crystal; symmetry; case; functional; remark; result; measured
Pd2CuSn4; R-3m; +3% biaxial strain in the (11-20) plane, other dimensions held; PET-MAD-S 1.6 (machine-learned potential); -; "energy relative to the unstrained cell 20.34 meV/atom; mean in-plane stress, positive in tension 4.890 GPa"; -
Ga5Ir3La2; Ibam, no. 72; -; r²SCAN; -; "states at the Fermi level per eV per atom of its element (La 5d) 0.55; states at the Fermi level per eV per atom of its element (La 4f) 0.074; states at the Fermi level per eV per atom of its element (Ir 5d) 0.40; states at the Fermi level per eV per atom of its element (Ga 4s) 0.039; states at the Fermi level per eV per atom of its element (Ga 4p) 0.32"; -
wurtzite ZnTe; P63mc; electrons; HSE06+SOC; -; "Seebeck coefficient at 300 K (doping 1e+18 per cm³) -234 μV/K; Seebeck coefficient at 300 K (doping 1e+19 per cm³) -100 μV/K; Seebeck coefficient at 300 K (doping 1e+20 per cm³) -60 μV/K"; -
Zn2Ge2AsP3; C2, no. 5; calculated at 300 K; r²SCAN; -; "lattice thermal conductivity 28 W/(m K); isotopically pure lattice thermal conductivity 29 W/(m K); lattice thermal conductivity in 100 nm grains 8.5 W/(m K); lattice thermal diffusivity 16 mm²/s; isochoric heat capacity 1.80 MJ/(m³ K); heat capacity weighted anharmonic linewidth percent of frequency 0.70"; -
Ti2Nb3Sn2; C2/m; -; r²SCAN; -; states at Fermi level with spin-orbit coupling 0.77 per eV per atom; -
ScAgGeO4; I-4, no. 82; -; LDA; doubtful: it includes the strain energy of another functional's geometry; formation energy -2.10 eV/atom; -
CuYCaSi3; Fmmm, no. 69; -; r²SCAN; -; bulk modulus 89 GPa; -
NbTe4; P4/mcc; -; r²SCAN+rVV10; -; "shear modulus 25 GPa; Young's modulus 63 GPa"; -
Y3Sb2S (10-10) surface; P-3m1, no. 164; 3.6 Å thick; HSE03; doubtful: it includes the strain energy of another functional's geometry; surface energy 1.29 J/m2; -
RuAsP; Pmn21, no. 31; Si replacing P (SiP); r²SCAN with HSE06 band edges; -; "transition level above valence band (0/-1) 0.01 eV; transition level below conduction band (0/-1) 0.99 eV"; -
Y2CBr2; R-3m, no. 166; +2.4% [11-20]/[0001] shear strain; r²SCAN+rVV10; -; "energy relative to the unstrained cell 0.432 meV/atom; shear stress 0.243 GPa"; -
euclase (BeAlSiO5H); -; -; r²SCAN; -; "electronic permittivity 2.74; ionic permittivity 3.78; refractive index 1.65; birefringence 0.019; reflectance below the gap 0.061; electronic polarisability 6.83 Å³ per formula unit"; refractive index 1.655 (euclase, single crystal, at 589 nm, single value), size of the birefringence 0.02 (euclase, at 589 nm, natural mineral)